Calculated properties

When tetragonal AlTi$_2$Sb$_3$ [P$\bar{4}$m2] is calculated with r2SCAN meta-GGA, the absolute value of eQV_zz/h at the aluminum nucleus is 9.26 MHz and the highest-frequency Al NQR line is 2.78 MHz.
We ran r2SCAN meta-GGA on rhombohedral GdLiS$_2$ [R$\bar{3}$m] and found that its absolute value of eQV_zz/h at the gadolinium nucleus is 84.0 MHz, its highest-frequency Gd NQR line is 42.0 MHz, its V$_{zz}$(S) is -0.30 ×10²¹ V/m², its η$_Q$(S) is 0.02, its absolute value of eQV_zz/h at the sulfur nucleus is 0.503 MHz and its highest-frequency S NQR line is 0.251 MHz.
We ran r2SCAN+rVV10 on orthorhombic AuBa$_4$AsO [Cmcm] and found that its absolute value of eQV_zz/h at the oxygen nucleus is 2.40 MHz and its highest-frequency O NQR line is 0.719 MHz.
When rhombohedral CdHfB$_2$O$_6$ [R$\bar{3}$] is calculated with r2SCAN meta-GGA, the absolute value of eQV_zz/h at the oxygen nucleus is 3.70 MHz and the highest-frequency O NQR line is 1.02 MHz.
When tetragonal Pd$_2$RuTi$_3$ [P4/mmm] is calculated with r2SCAN meta-GGA, the absolute value of eQV_zz/h at the palladium nucleus is 20.6 MHz and the highest-frequency Pd NQR line is 6.19 MHz.
When tetragonal Ir$_3$Zr$_2$Sc [P4/mmm] is calculated with r2SCAN meta-GGA, the absolute value of eQV_zz/h at the zirconium nucleus is 13.1 MHz and the highest-frequency Zr NQR line is 3.92 MHz.
We ran r2SCAN meta-GGA on orthorhombic GaK [Pnma] and found that its absolute value of eQV_zz/h at the gallium nucleus is 47.2 MHz and its highest-frequency Ga NQR line is 23.6 MHz.
When orthorhombic Zn$_2$CuF$_6$ [Pnnm] is calculated with r2SCAN+U, the absolute value of eQV_zz/h at the zinc nucleus is 3.49 MHz and the highest-frequency Zn NQR line is 1.01 MHz.
When rhombohedral In$_3$ZnPd$_3$ [R$\bar{3}$m] is calculated with r2SCAN meta-GGA, the absolute value of eQV_zz/h at the zinc nucleus is 14.6 MHz, the highest-frequency Zn NQR line is 4.37 MHz, the V$_{zz}$(In) is 13.7 ×10²¹ V/m², the η$_Q$(In) is 0.02, the absolute value of eQV_zz/h at the indium nucleus is 256 MHz and the highest-frequency In NQR line is 42.7 MHz.
When monoclinic InBeRbCl$_4$ [P2$_1$/m] is calculated with r2SCAN+rVV10, the absolute value of eQV_zz/h at the beryllium nucleus is 0.062 MHz, the highest-frequency Be NQR line is 0.032 MHz, the V$_{zz}$(In) is 1.91 ×10²¹ V/m², the η$_Q$(In) is 0.79, the absolute value of eQV_zz/h at the indium nucleus is 35.7 MHz and the highest-frequency In NQR line is 5.64 MHz.
When rhombohedral ZnPt$_6$Ba$_2$P [R$\bar{3}$m] is calculated with r2SCAN meta-GGA, the absolute value of eQV_zz/h at the zinc nucleus is 28.1 MHz, the highest-frequency Zn NQR line is 8.43 MHz, the V$_{zz}$(P) is 1.54 ×10²¹ V/m² and the η$_Q$(P) is 0.00.
We ran r2SCAN meta-GGA on cubic GaMn$_4$Hf [F$\bar{4}$3m] and found that its absolute value of eQV_zz/h at the manganese nucleus is 36.8 MHz, its highest-frequency Mn NQR line is 10.4 MHz, its V$_{zz}$(Ga) is -0.81 ×10²¹ V/m², its η$_Q$(Ga) is 0.00, its absolute value of eQV_zz/h at the gallium nucleus is 3.36 MHz and its highest-frequency Ga NQR line is 1.68 MHz.